* amorphous TeO2: r2SCAN+rVV10 (remark: a learned potential made the glass) amorphous limit of thermal conductivity (Cahill–Pohl) at room temperature 0.57 W/m·K, high-temperature minimum thermal conductivity (Cahill model) 0.59 W/m·K, longitudinal acoustic (LA) sound velocity vLA 3.15 km/s, transverse acoustic velocity 1.77 km/s
* amorphous germanium-tellurium-selenium (23 at.% Ge, 66 at.% Te and 11 at.% Se): r2SCAN+rVV10 (remark: a learned potential made the glass; its conductivities tend to be high) amorphous limit of thermal conductivity (Cahill–Pohl) at room temperature 0.24 W/m·K, high-temperature minimum thermal conductivity (Cahill model) 0.24 W/m·K, longitudinal acoustic (LA) sound velocity vLA 2.18 km/s, transverse acoustic velocity 1.19 km/s
* amorphous silicon-tellurium-selenium (5 at.% Si, 32 at.% Te and 63 at.% Se): r2SCAN+rVV10 (remark: a learned potential made the glass; its conductivities tend to be high) amorphous limit of thermal conductivity (Cahill–Pohl) at room temperature 0.24 W/m·K, high-temperature minimum thermal conductivity (Cahill model) 0.24 W/m·K, longitudinal acoustic (LA) sound velocity vLA 2.13 km/s, transverse acoustic velocity 1.15 km/s
* amorphous As38Se62: r2SCAN+rVV10 (remark: a learned potential made the glass; its conductivities tend to be high) amorphous limit of thermal conductivity (Cahill–Pohl) at room temperature 0.25 W/m·K, high-temperature minimum thermal conductivity (Cahill model) 0.25 W/m·K, longitudinal acoustic (LA) sound velocity vLA 2.12 km/s, transverse acoustic velocity 1.10 km/s
* amorphous Ta-doped ZrO2 (9 cation % Ta): r2SCAN+rVV10 (remark: a learned potential made the glass) amorphous limit of thermal conductivity (Cahill–Pohl) at room temperature 1.1 W/m·K, high-temperature minimum thermal conductivity (Cahill model) 1.2 W/m·K, longitudinal acoustic (LA) sound velocity vLA 5.82 km/s, transverse acoustic velocity 2.99 km/s
* amorphous ITZO (Zn:Sn:In = 38:37:25): r2SCAN+rVV10 (remark: a learned potential made the glass) amorphous limit of thermal conductivity (Cahill–Pohl) at room temperature 0.93 W/m·K, high-temperature minimum thermal conductivity (Cahill model) 1.0 W/m·K, longitudinal acoustic (LA) sound velocity vLA 5.05 km/s, transverse acoustic velocity 2.54 km/s
* amorphous Zr21.2Hf15.3O44.4N19: r2SCAN+rVV10 (remark: a learned potential made the glass) amorphous limit of thermal conductivity (Cahill–Pohl) at room temperature 1.0 W/m·K, high-temperature minimum thermal conductivity (Cahill model) 1.1 W/m·K, longitudinal acoustic (LA) sound velocity vLA 5.43 km/s, transverse acoustic velocity 2.84 km/s
* amorphous germanium-tellurium-selenium (46 at.% Ge, 5 at.% Te and 49 at.% Se): r2SCAN+rVV10 (remark: a learned potential made the glass; its conductivities tend to be high) amorphous limit of thermal conductivity (Cahill–Pohl) at room temperature 0.34 W/m·K, high-temperature minimum thermal conductivity (Cahill model) 0.35 W/m·K, longitudinal acoustic (LA) sound velocity vLA 2.70 km/s, transverse acoustic velocity 1.49 km/s
* amorphous Hf-La-Al-O (cation ratio Hf:La:Al = 48:29:23): r2SCAN+rVV10 (remark: a learned potential made the glass) amorphous limit of thermal conductivity (Cahill–Pohl) at room temperature 0.88 W/m·K, high-temperature minimum thermal conductivity (Cahill model) 0.97 W/m·K, longitudinal acoustic (LA) sound velocity vLA 4.84 km/s, transverse acoustic velocity 2.51 km/s
* amorphous Si76Al24 oxynitride with 18% N: r2SCAN+rVV10 (remark: a learned potential made the glass) amorphous limit of thermal conductivity (Cahill–Pohl) at room temperature 1.2 W/m·K, high-temperature minimum thermal conductivity (Cahill model) 1.5 W/m·K, longitudinal acoustic (LA) sound velocity vLA 7.09 km/s, transverse acoustic velocity 4.08 km/s
* amorphous Ca-doped SiO2 (20 cation % Ca): r2SCAN+rVV10 (remark: a learned potential made the glass) amorphous limit of thermal conductivity (Cahill–Pohl) at room temperature 0.98 W/m·K, high-temperature minimum thermal conductivity (Cahill model) 1.1 W/m·K, longitudinal acoustic (LA) sound velocity vLA 5.40 km/s, transverse acoustic velocity 3.21 km/s
* amorphous In79Mg21 oxide: r2SCAN+rVV10 (remark: a learned potential made the glass) amorphous limit of thermal conductivity (Cahill–Pohl) at room temperature 0.94 W/m·K, high-temperature minimum thermal conductivity (Cahill model) 1.1 W/m·K, longitudinal acoustic (LA) sound velocity vLA 5.19 km/s, transverse acoustic velocity 2.66 km/s
* amorphous (Hf0.51Ti0.39Zr0.1)O2: r2SCAN+rVV10 (remark: a learned potential made the glass) amorphous limit of thermal conductivity (Cahill–Pohl) at room temperature 0.97 W/m·K, high-temperature minimum thermal conductivity (Cahill model) 1.1 W/m·K, longitudinal acoustic (LA) sound velocity vLA 5.07 km/s, transverse acoustic velocity 2.63 km/s
* amorphous Sn43Ge29In28 oxide: r2SCAN+rVV10 (remark: a learned potential made the glass) amorphous limit of thermal conductivity (Cahill–Pohl) at room temperature 0.95 W/m·K, high-temperature minimum thermal conductivity (Cahill model) 1.1 W/m·K, longitudinal acoustic (LA) sound velocity vLA 5.13 km/s, transverse acoustic velocity 2.64 km/s
* amorphous Sr/Zr-doped Al2O3 (13 cation % Sr and 5 cation % Zr): r2SCAN+rVV10 (remark: a learned potential made the glass) amorphous limit of thermal conductivity (Cahill–Pohl) at room temperature 1.2 W/m·K, high-temperature minimum thermal conductivity (Cahill model) 1.5 W/m·K, longitudinal acoustic (LA) sound velocity vLA 6.72 km/s, transverse acoustic velocity 3.59 km/s